Calculations on orthorhombic Al4PAs3 (space group No. 38) with SevenNet-l3i5 (machine-learned potential) yield a unit-cell volume of 363.5 Å³, a number of atoms in the cell of 16 and a volume per atom of 22.72 Å³.
With PBEsol, we obtain for tetragonal PbCaN2 (space group No. 122) a cell volume V of 273.2 Å³ and a number of atoms in the cell of 16.
Calculations on tetragonal SnAc2Te (space group No. 141) with r2SCAN yield a cell volume V (Z = 4) of 632.0 Å³ and a volume per atom of 39.50 Å³.
With LAK, we obtain for cubic Li6PSe5Cl (space group No. 216) a volume of the unit cell of 1262 Å³ and a number of atoms in the cell of 52.
With PBE, we obtain for orthorhombic Ga2InP3 (space group No. 36) a volume of the conventional unit cell of 541.9 Å³, a number of formula units Z of 4 and a volume per atom of 22.58 Å³.
With r2SCAN, we obtain for monoclinic AlGaIn4N3As3 (space group No. 8) a cell volume V of 469.2 Å³ and a number of formula units Z of 2.
Calculations on trigonal Ga6P2AsSb3 (space group No. 156) with r2SCAN+rVV10 yield a unit-cell volume (12 atoms) of 294.8 Å³ and a volume per atom of 24.57 Å³.
Calculations on Heusler Pd2ZrAl (space group Fm-3m) with r2SCAN0 yield a volume of the unit cell (16 atoms) of 262.1 Å³.
Calculations on CsTbCdTe3 (space group Cmcm) with HSE06+D3 yield a volume of the conventional unit cell of 837.8 Å³ and a number of atoms in the cell of 24.
With r2SCAN, we obtain for face-centered cubic Ir a unit cell volume of 56.80 Å³ and a number of atoms in the cell of 4.
With r2SCAN, we obtain for RbKTe (space group P4/nmm) a volume of the unit cell (Z = 2) of 267.7 Å³.
With PET-OMat-S (machine-learned potential), we obtain for monoclinic Sn2CdTe2Se (space group No. 5) a unit cell volume of 718.9 Å³ and a number of formula units Z of 4.
Calculations on orthorhombic ZrCaS3 (space group No. 62) with PET-OMat-S+D3(BJ) (machine-learned potential) yield a volume of the conventional unit cell (20 atoms) of 418.7 Å³.
With MACE-MPA-0 (machine-learned potential), we obtain for thortveitite-type Mg2As2O7 (space group No. 12) a cell volume of 272.1 Å³ and a number of formula units Z of 2.
Calculations on tetragonal HfScGe (space group No. 129) with r2SCAN yield a cell volume of 122.8 Å³ and a number of atoms in the cell of 6.
Calculations on triclinic PbZn2SiSbP3 (space group No. 1) with r2SCAN+rVV10 yield a volume of the unit cell of 183.9 Å³ and a number of atoms in the cell of 8.